First-principles data

[r2SCAN] PuBi2Ba3O9 (P-3m1, trigonal): mean electron mass = 18.00 m_e
[r2SCAN+D3(BJ)] CrS2 (R3m, rhombohedral), 2D form, N = 2 layers: mean electron mass = 0.83 m_e
[r2SCAN] Gd3AgO6 (P-1): mean electron mass = 1.70 m_e
[r2SCAN] ULa2Sr3N6 (C2/m, monoclinic): mean electron mass = 2.30 m_e